- CoAl₆Ge₂ in P6̄2c: MACE-MPA-0 (machine-learned potential) (remark: doubtful: a label or description may not fit the structure that was computed) energy relative to the P-62m order with 50% unlike pairs 149.6 meV/atom